{"formula": "a-SiO2/largely crystalline HfO2 with a mixed AlO_x–SrO_x layer (75% Al, 25% Sr)", "xc": "r2SCAN with HSE06's opening", "remark": "a learned potential made the glass", "computed band gap of the slab [eV]": 4.908}